Calculated properties

GGA-PBEsol gives CaPd2Si2 [No. 139] an elastic tensor component C33 of 193.8 GPa, an elastic tensor component C44 of 55.60 GPa, a Poisson's ratio from the Hill-averaged bulk and shear moduli of 0.325, a longitudinal wave speed cL in a polycrystal of 5.463 km s⁻¹, a speed of sound (shear waves, polycrystal) of 2.779 km s⁻¹ and a Debye temperature from elastic wave velocities of 360.1 K.
r²SCAN predicts that K2LiAsF6 [No. 225] has a computed smallest valence-to-conduction band separation at the same k-point of 5.31 eV.
r²SCAN predicts that BaPt [No. 221] has a formation energy of -0.8 eV per atom.
vdW-DF-cx predicts that Mo3ReS8 [Pmm2] has a N(E) within ~0.4 eV of EF of 0.240 states/eV per atom.